DFT results

DFT-r2SCAN predicts that orthorhombic Sc5Ir2Ga5 (space group Immm) has an average Bader volume per Sc atom of 12.0 Å^3, an average Bader volume per Ir atom of 26.6 Å^3 and an average Bader volume per Ga atom of 20.6 Å^3.
DFT-r2SCAN predicts that orthorhombic La2Cu3Sn6 (space group Cmcm) has an average Bader volume per La atom of 23.1 Å^3, an average Bader volume per Cu atom of 16.6 Å^3 and an average Bader volume per Sn atom of 27.7 Å^3.
DFT-r2SCAN gives hexagonal CrMnPt6 (space group P-6m2) an average Bader volume per Cr atom of 9.5 Å^3, an average Bader volume per Mn atom of 9.6 Å^3 and an average Bader volume per Pt atom of 16.8 Å^3.
DFT-r2SCAN predicts that tetragonal YNiGa6 (space group P4/mmm) has an average Bader volume per Y atom of 16.9 Å^3, an average Bader volume per Ni atom of 14.3 Å^3 and an average Bader volume per Ga atom of 17.7 Å^3.
r2SCAN+rVV10 predicts that monoclinic K2La2USe6 (space group C2/m) has an average Bader volume per K atom of 22.5 Å^3, an average Bader volume per La atom of 22.3 Å^3, an average Bader volume per U atom of 21.1 Å^3 and an average Bader volume per Se atom of 41.6 Å^3.
r2SCAN+U predicts that NiPtSnO6 (space group P42nm) has an average Bader volume per Ni atom of 8.3 Å^3, an average Bader volume per Pt atom of 11.4 Å^3, an average Bader volume per Sn atom of 9.9 Å^3 and an average Bader volume per O atom of 11.6 Å^3.
DFT-r2SCAN gives orthorhombic La5IrGe2 (space group Pbam) an average Bader volume per La atom of 25.5 Å^3, an average Bader volume per Ir atom of 35.4 Å^3 and an average Bader volume per Ge atom of 35.9 Å^3.
r2SCAN+rVV10 predicts that triclinic C14H16N2O3 (space group P-1) has an average Bader volume per C atom of 9.2 Å^3, an average Bader volume per H atom of 6.3 Å^3, an average Bader volume per O atom of 15.1 Å^3 and an average Bader volume per N atom of 12.8 Å^3.
DFT-r2SCAN predicts that orthorhombic Sr2Ag5Al3 (space group Ibam) has an average Bader volume per Sr atom of 19.4 Å^3, an average Bader volume per Ag atom of 27.1 Å^3 and an average Bader volume per Al atom of 15.2 Å^3.
DFT-r2SCAN gives monoclinic Sr8Ag2Al (space group Cm) an average Bader volume per Sr atom of 32.4 Å^3, an average Bader volume per Ag atom of 62.1 Å^3 and an average Bader volume per Al atom of 76.1 Å^3.
DFT-r2SCAN gives tetragonal Eu2AgGa7 (space group P-4m2) an average Bader volume per Eu atom of 20.7 Å^3, an average Bader volume per Ag atom of 21.8 Å^3 and an average Bader volume per Ga atom of 19.8 Å^3.
DFT-r2SCAN predicts that tetragonal CaPtCuGa2 (space group I-4m2) has an average Bader volume per Ca atom of 13.9 Å^3, an average Bader volume per Pt atom of 25.2 Å^3, an average Bader volume per Cu atom of 15.9 Å^3 and an average Bader volume per Ga atom of 18.0 Å^3.
DFT-r2SCAN predicts that Sr2Pt6AlP (space group R-3m) has an average Bader volume per Sr atom of 19.1 Å^3, an average Bader volume per Pt atom of 24.4 Å^3, an average Bader volume per Al atom of 5.6 Å^3 and an average Bader volume per P atom of 13.1 Å^3.
DFT-r2SCAN predicts that monoclinic Ba2Au2In3 (space group C2/m) has an average Bader volume per Ba atom of 29.2 Å^3, an average Bader volume per Au atom of 29.9 Å^3 and an average Bader volume per In atom of 28.2 Å^3.
r2SCAN+rVV10 gives C13H16BNO2 (space group C2/c) an average Bader volume per C atom of 10.6 Å^3, an average Bader volume per H atom of 6.9 Å^3, an average Bader volume per B atom of 2.2 Å^3, an average Bader volume per O atom of 15.1 Å^3 and an average Bader volume per N atom of 19.1 Å^3.
r2SCAN+rVV10 gives C6H7IN2S (space group P-1) an average Bader volume per C atom of 9.8 Å^3, an average Bader volume per H atom of 4.5 Å^3, an average Bader volume per N atom of 15.1 Å^3, an average Bader volume per S atom of 31.6 Å^3 and an average Bader volume per I atom of 52.5 Å^3.
DFT-r2SCAN predicts that tetragonal CaMnNiP2 (space group I-4m2) has an average Bader volume per Ca atom of 12.5 Å^3, an average Bader volume per Mn atom of 11.5 Å^3, an average Bader volume per Ni atom of 12.9 Å^3 and an average Bader volume per P atom of 19.7 Å^3.
DFT-r2SCAN gives cubic Zr3V3C (space group Fd-3m) an average Bader volume per Zr atom of 16.1 Å^3, an average Bader volume per V atom of 17.7 Å^3 and an average Bader volume per C atom of 15.0 Å^3.
DFT-r2SCAN predicts that cubic Laves phase terbium dialuminide has an average Bader volume per Tb atom of 18.8 Å^3 and an average Bader volume per Al atom of 20.9 Å^3.
DFT-r2SCAN gives monoclinic praseodymium diphosphide (PrP2) (space group P2_1/c) an average Bader volume per Pr atom of 20.0 Å^3 and an average Bader volume per P atom of 23.3 Å^3.
DFT-r2SCAN gives tetragonal UIr2Ge2 (space group P4/nmm) an average Bader volume per U atom of 20.4 Å^3, an average Bader volume per Ir atom of 21.0 Å^3 and an average Bader volume per Ge atom of 13.7 Å^3.
DFT-r2SCAN predicts that orthorhombic ScAu (space group Cmcm) has an average Bader volume per Sc atom of 11.3 Å^3 and an average Bader volume per Au atom of 28.6 Å^3.
DFT-r2SCAN predicts that orthorhombic TiPd5Pt6 (space group Immm) has an average Bader volume per Ti atom of 8.7 Å^3, an average Bader volume per Pd atom of 14.2 Å^3 and an average Bader volume per Pt atom of 16.7 Å^3.
r2SCAN+rVV10 predicts that triclinic Cs2Li2SiTe4 (space group P-1) has an average Bader volume per Cs atom of 41.4 Å^3, an average Bader volume per Li atom of 4.0 Å^3, an average Bader volume per Si atom of 15.8 Å^3 and an average Bader volume per Te atom of 53.9 Å^3.